DFT results

Within MVS, Lu$_4$Ir$_2$AgAuC$_2$ in I4/mmm ([100]–[001] shear strain: +3.38%) is found to have a near-Fermi-level density of states (DOS, window half-width ≈ 0.2 eV) of 0.239 states/eV per atom.
Within DD-RSH-CAM, a Li$_\text{Sr}$ center in Sr$_2$TaN$_3$ in Cmc2$_1$ (remark: further charges may be stable) is found to have a (0/-) acceptor level above the valence band of 1.11 eV and a (0/-) acceptor level below the conduction band of 2.77 eV.
Within HSE, TlAg2ReBr8 in P2/m is found to have a theoretical band gap E$_g$ of 0.58 eV.
Cu$_3$AuO$_2$ in I4$_1$32 (temperature: 600, bands: hse06, carriers: electrons, doping: 19) was studied in AMSET without the carriers' screening of phonons (r2SCAN's bands fitted to HSE06's, with spin-orbit coupling), where its electron mobility at 600 K (AMSET) equals 25 cm² V⁻¹ s⁻¹, its μ$_e$ (AMSET, 600 K, second-best axis) equals 25 cm² V⁻¹ s⁻¹, its ratio of POP to total scattering rate for electrons in the pristine crystal at T = 600 K equals 78 %, its inverse electron lifetime due to polar phonons in the impurity-free crystal at 600 K equals 65.6 per ps, its electron mobility at n = 10¹⁹ cm⁻³ and 600 K (AMSET) equals 19 cm² V⁻¹ s⁻¹ and its electrical conductivity σ calculated with AMSET for 10¹⁹ cm⁻³ electron doping at 600 K equals 31 S/cm.
Within HSE, a random substitutional alloy of MoS$_{0.229}$Se$_{1.771}$ in R3m is found to have a bandgap calculated with spin–orbit coupling (SOC) of 1.40 eV, a theoretical min. direct gap of 1.92 eV and a theoretical E$_g$ bowing factor of 0.02 eV.
Within r²SCAN, Fe$_4$RuIr$_3$ in I4/mmm is found to have an intraband plasma frequency of 3.37 eV, a root-mean-square Fermi velocity of 4.43 ×10⁵ m/s, a product of electrical resistivity ρ and carrier mean free path λ of 19.8 ×10⁻¹⁶ Ω m², a smallest principal plasma frequency of 3.03 eV, a maximum Drude plasma frequency of 3.53 eV and a ρλ product along the best axis of 18.0 ×10⁻¹⁶ Ω m².
Cu13P2 in P-1 was studied in r²SCAN, where its density of states at the Fermi level equals 0.23 per eV per atom.
Within r²SCAN, CuZn(SO$_4$)$_2$ in P2$_1$/c (T/K = 300) is found to have a Λ$_{median}$ of heat-carrying phonons of 11 nm, a median group speed of heat-conducting phonon modes of 2.6 km/s and a median lifetime of the phonons responsible for heat conduction of 4.3 ps.
Within r²SCAN, ZnMoN2 in P63mc is found to have a phonon band centre of 405 cm-1, a Debye temperature Θ$_D$ based on the mean phonon frequency ⟨ω⟩ of 776 K, a widest gap in the phonon density of states of 121 cm-1, a vibrational zero-point energy of 75.2 meV/atom and a gravimetric heat capacity at constant volume (298 K) of 0.378 J/g·K.
Within GGA-PBEsol, ScAl$_3$ in R$\bar{3}$m (same cell size and shape as YAl$_3$) is found to have a resistivity ρ at 300 K of 25.7 μΩ-cm.
In the lab, Fe (Im-3m) shows an ordered moment of 2.18 μB (for Fe, net of 3d and 4s parts, neutron diffraction). alpha-Fe was studied in LAK, where its spin magnetic moment of Fe equals 3.02 Bohr magnetons.
TiNb$_2$C$_2$ in C2/c was studied in r²SCAN, where its dip position in the reflection spectrum equals 450 nm and its reflectivity at the dip equals 42 %.
Within r2SCAN with spin–orbit coupling, Ni4Rh5 in I4/mmm is found to have a magnetic anisotropy constant K of 1.02 MJ/m³, a magnetic anisotropy energy (MAE) of 0.080 meV per magnetic atom, a μ₀H_K of 3.3 T, a magnetic hardness parameter of 1.45, a theoretical maximum energy product of 122 kJ/m³ and a spin magnetization of 0.78 T.
Within r2SCAN+U, Sr$_2$MnTaO$_6$ in P2$_1$/c (T/K = 600) is found to have an upper cut-off frequency enclosing 50% of the integrated spectral thermal conductivity κ(ω) of 70 cm-1 and an upper cut-off frequency enclosing 90% of the integrated spectral thermal conductivity κ(ω) of 360 cm-1.
Within r2SCAN+rVV10, InGaSb$_2$ in I$\bar{4}$2d is found to have an orientation-averaged linear expansion coefficient α(300 K) of 6.2 ppm/°C, an average linear thermal expansion coefficient between 300 and 1000 K of 6.6 ppm/°C, a mean linear CTE at room temperature (full QHA) of 6.4 ppm/°C, an average Gruneisen parameter at room temperature of 0.73, an isochoric temperature derivative of pressure at room temperature of 0.93 MPa/K and a ΔV$_{ZP}$/V$_{static}$ of 0.29 % of volume.
Measurements on NaMnPO4 (Pnma) find a density of 3.41 g/cm³ (natrophilite, single crystal). maricite-type NaMnPO$_4$ was studied in r2SCAN+U, where its distance to the convex hull equals 9 meV/atom and its D$_{calc}$ equals 3.59 g/cm^3.